{"formula": "ZnMnSi2O6", "sg": "C2/c", "xc": "r2SCAN+U", "F_vib(50 K) [meV per atom]": 85, "F_vib(100 K) [meV per atom]": 84, "F_vib(200 K) [meV per atom]": 76, "F_vib(298 K) [meV per atom]": 62, "F_vib(600 K) [meV per atom]": -13, "F_vib(1000 K) [meV per atom]": -165}
{"formula": "Ba2NiRuO6", "sg": "Fm-3m", "xc": "r2SCAN+U", "logarithmic volume derivative of the magnetic moment": 0.01, "bulk modulus [GPa]": 142}
{"formula": "Sr2Mn(BO3)2", "sg": "C2/m, #12", "case": "temperature: 600 K", "xc": "r2SCAN+U", "single-grain lattice thermal conductivity κ_l (a axis, 100 nm grain) [W/mK]": 1.7, "single-grain lattice thermal conductivity κ_l (b axis, 100 nm grain) [W/mK]": 1.6, "lattice contribution to the thermal conductivity along c within one grain of size 100 nm [W/mK]": 1.5}
{"formula": "V6CrPt", "sg": "Amm2, #38", "xc": "DFT (r2SCAN)", "magnetic moment at the Cr site [Bohr magnetons]": 1.49}
{"formula": "Y3MnC3", "sg": "Cmcm, #63", "xc": "DFT (r2SCAN)", "plasma frequency ω_p [eV]": 1.71, "rms Fermi velocity ⟨v_F²⟩^(1/2) [×10⁵ m/s]": 2.32, "ρλ [×10⁻¹⁶ Ω m²]": 42.8, "smallest principal plasma frequency [eV]": 1.59, "ħω_p (max) [eV]": 1.81, "ρλ along the most favorable axis [×10⁻¹⁶ Ω m²]": 35.8}
{"formula": "Y5P4O", "sg": "I4", "xc": "DFT (r2SCAN)", "worst-axis ρ_0λ [×10⁻¹⁶ Ω m²]": 39.1}
{"formula": "MoB (112)–CuZn (110) interface", "xc": "r2SCAN+rVV10", "interfacial cleavage energy [J m-2]": 3.29, "adhesion work (no more than twice the surface energy of the metal) [J m-2]": 3.23, "Young's contact angle [degrees]": 0, "interface distance d_int [angstrom]": 1.84}
{"formula": "LaAsP4", "sg": "P2_1/m, #11", "xc": "r2SCAN + spin-orbit coupling", "remark": "The undoped crystal's own electrons and holes change the coefficient by 10 μV/K or more up to 10¹⁸ per cm³ at 300 K, up to 10¹⁹ at 600 K and up to 10²⁰ at 900 K, and the second set's often at heavier doping and lower temperature too. Those values, of which some even have their sign reversed, hang on the gap, and on giving electrons and holes the same relaxation time. r2SCAN usually makes a gap too narrow. HSE06 gives these bands a gap of 0.63 eV", "intrinsic Seebeck coefficient along the direction of highest electrical conductivity at 600 K [μV K⁻¹]": -38, "intrinsic Seebeck coefficient along the direction of highest electrical conductivity at 900 K [μV K⁻¹]": -46, "undoped Seebeck coefficient along the second-best conducting direction at 300 K [μV K⁻¹]": -276, "undoped Seebeck coefficient along the second-best conducting direction at 600 K [μV K⁻¹]": -138, "undoped Seebeck coefficient along the second-best conducting direction at 900 K [μV K⁻¹]": -108}